* hexagonal Ti2Si3 [P63/mmc]: PBEsol+DMFT maximum long-time d-shell magnetic moment in the paramagnetic phase 0.121 Bohr magnetons, maximum equal-time d-shell moment 1.611 Bohr magnetons, quasiparticle mass enhancement 1.141
* monoclinic GaCrAg2O4 [C2/m]: PBEsol+DMFT maximum long-time d-shell magnetic moment in the paramagnetic phase 2.911 Bohr magnetons, maximum equal-time d-shell moment 3.057 Bohr magnetons
* Co2Ni9As [P4/mmm], -2.4% biaxial strain in the (001) plane: PBEsol+DMFT maximum long-time d-shell magnetic moment in the paramagnetic phase 1.322 Bohr magnetons, maximum equal-time d-shell moment 1.761 Bohr magnetons, quasiparticle mass enhancement 2.628
* tetragonal Al3AgMn2 [P4/mmm]: PBEsol+DMFT maximum long-time d-shell magnetic moment in the paramagnetic phase 2.108 Bohr magnetons, maximum equal-time d-shell moment 2.659 Bohr magnetons
* trigonal SnNbSeTe3 [P3m1]: PBEsol+DMFT maximum long-time d-shell magnetic moment in the paramagnetic phase 0.316 Bohr magnetons, maximum equal-time d-shell moment 1.740 Bohr magnetons, quasiparticle mass enhancement 1.123
* tetragonal VNb4C4 [I4/m]: PBEsol+DMFT maximum long-time d-shell magnetic moment in the paramagnetic phase 0.343 Bohr magnetons, maximum equal-time d-shell moment 1.801 Bohr magnetons, quasiparticle mass enhancement 1.201
* orthorhombic Co2N [Pnnm], +0.8% biaxial strain in the (001) plane: PBEsol+DMFT maximum long-time d-shell magnetic moment in the paramagnetic phase 0.306 Bohr magnetons, maximum equal-time d-shell moment 1.552 Bohr magnetons, quasiparticle mass enhancement 1.664
* inverse Heusler Mn2FeAl [F-43m], on the lattice of Mn2FeGa: PBEsol+DMFT maximum long-time d-shell magnetic moment in the paramagnetic phase 2.143 Bohr magnetons, maximum equal-time d-shell moment 2.709 Bohr magnetons
* tetragonal Ni3PtFe2Cr2 [I4mm]: PBEsol+DMFT maximum long-time d-shell magnetic moment in the paramagnetic phase 2.158 Bohr magnetons, maximum equal-time d-shell moment 2.543 Bohr magnetons
* gupeiite (Fe3Si): PBEsol+DMFT maximum long-time d-shell magnetic moment in the paramagnetic phase 2.302 Bohr magnetons, maximum equal-time d-shell moment 2.579 Bohr magnetons
* tetragonal TaCo2LaBa2O8 [P4/mmm]: PBEsol+DMFT maximum long-time d-shell magnetic moment in the paramagnetic phase 2.847 Bohr magnetons, maximum equal-time d-shell moment 2.884 Bohr magnetons
* HfCo6As4 [P-6m2], Bi substituting for As (9-fold site), 1 in 12: PBEsol+DMFT maximum long-time d-shell magnetic moment in the paramagnetic phase 0.255 Bohr magnetons, maximum equal-time d-shell moment 1.403 Bohr magnetons
* Cr3Ge [Pm-3n], -4.5% biaxial strain in the (111) plane: PBEsol+DMFT maximum long-time d-shell magnetic moment in the paramagnetic phase 0.168 Bohr magnetons, maximum equal-time d-shell moment 1.919 Bohr magnetons, quasiparticle mass enhancement 1.254
* tetragonal Pt6NiCo [I4/mmm]: PBEsol+DMFT maximum long-time d-shell magnetic moment in the paramagnetic phase 1.725 Bohr magnetons, maximum equal-time d-shell moment 1.988 Bohr magnetons, quasiparticle mass enhancement 2.354
* GeMoTe3 [R-3]: PBEsol+DMFT maximum long-time d-shell magnetic moment in the paramagnetic phase 2.734 Bohr magnetons, maximum equal-time d-shell moment 3.026 Bohr magnetons
* tetragonal PdNiBaP4 [I-4m2], -0.5% uniaxial strain along [100]: PBEsol+DMFT maximum long-time d-shell magnetic moment in the paramagnetic phase 0.068 Bohr magnetons, maximum equal-time d-shell moment 0.978 Bohr magnetons, quasiparticle mass enhancement 1.112
* tetragonal NiIr3La2P4 [P-4m2]: PBEsol+DMFT maximum long-time d-shell magnetic moment in the paramagnetic phase 0.115 Bohr magnetons, maximum equal-time d-shell moment 0.996 Bohr magnetons, quasiparticle mass enhancement 1.096
* infinite-layer NiGdO2, at 8 GPa: PBEsol+DMFT maximum long-time d-shell magnetic moment in the paramagnetic phase 0.681 Bohr magnetons, maximum equal-time d-shell moment 1.073 Bohr magnetons, quasiparticle mass enhancement 7.280
* hexagonal Co (0001) [P6/mmm], 5.6 Å film: PBEsol+DMFT maximum long-time d-shell magnetic moment in the paramagnetic phase 1.441 Bohr magnetons, maximum equal-time d-shell moment 1.831 Bohr magnetons, quasiparticle mass enhancement 2.843
* orthorhombic HRhS2 [Pmn21]: PBEsol+DMFT maximum long-time d-shell magnetic moment in the paramagnetic phase 0.000 Bohr magnetons, maximum equal-time d-shell moment 1.172 Bohr magnetons
* gamma2-Al8Mn5 [R3m]: PBEsol+DMFT maximum long-time d-shell magnetic moment in the paramagnetic phase 2.326 Bohr magnetons, maximum equal-time d-shell moment 2.857 Bohr magnetons
* rhombohedral Mn3C2 (0001) [R-3c], 4.4 Å film: PBEsol+DMFT maximum long-time d-shell magnetic moment in the paramagnetic phase 2.216 Bohr magnetons, maximum equal-time d-shell moment 2.774 Bohr magnetons
* TiAgGa [P63/mmc], +1% biaxial strain in the (0001) plane: PBEsol+DMFT maximum long-time d-shell magnetic moment in the paramagnetic phase 0.419 Bohr magnetons, maximum equal-time d-shell moment 1.716 Bohr magnetons, quasiparticle mass enhancement 1.344
* cubic Zn4NbCr [F-43m]: PBEsol+DMFT maximum long-time d-shell magnetic moment in the paramagnetic phase 1.744 Bohr magnetons, maximum equal-time d-shell moment 2.769 Bohr magnetons, quasiparticle mass enhancement 2.344
* PdCrP, film, in (10-10) orientation,, about 11 Å thick: PBEsol+DMFT maximum long-time d-shell magnetic moment in the paramagnetic phase 3.995 Bohr magnetons, maximum equal-time d-shell moment 4.135 Bohr magnetons
* tetragonal Pt7MnGe2 (100) [I4/mmm], 3.9 Å film: PBEsol+DMFT maximum long-time d-shell magnetic moment in the paramagnetic phase 4.213 Bohr magnetons, maximum equal-time d-shell moment 4.281 Bohr magnetons
* tetragonal Sn2Mn [I4/mcm], Y-for-Sn substitution, 1 in 16: PBEsol+DMFT maximum long-time d-shell magnetic moment in the paramagnetic phase 3.269 Bohr magnetons, maximum equal-time d-shell moment 3.475 Bohr magnetons
* tetragonal CuPt4Ni3 [P4/mmm], at 5 GPa: PBEsol+DMFT maximum long-time d-shell magnetic moment in the paramagnetic phase 0.318 Bohr magnetons, maximum equal-time d-shell moment 1.059 Bohr magnetons, quasiparticle mass enhancement 1.503
* orthorhombic ReWMoNbSe8 [Pmm2], +1.5% biaxial strain in the (010) plane: PBEsol+DMFT maximum long-time d-shell magnetic moment in the paramagnetic phase 0.129 Bohr magnetons, maximum equal-time d-shell moment 1.771 Bohr magnetons, quasiparticle mass enhancement 1.052
* BaRhSi [P213]: PBEsol+DMFT maximum long-time d-shell magnetic moment in the paramagnetic phase 0.032 Bohr magnetons, maximum equal-time d-shell moment 1.061 Bohr magnetons, quasiparticle mass enhancement 1.035
* trigonal IrPdCoFe3 [P3m1]: PBEsol+DMFT maximum long-time d-shell magnetic moment in the paramagnetic phase 2.417 Bohr magnetons, maximum equal-time d-shell moment 2.697 Bohr magnetons
* T′-Ni3La4O8: PBEsol+DMFT maximum long-time d-shell magnetic moment in the paramagnetic phase 0.486 Bohr magnetons, maximum equal-time d-shell moment 1.055 Bohr magnetons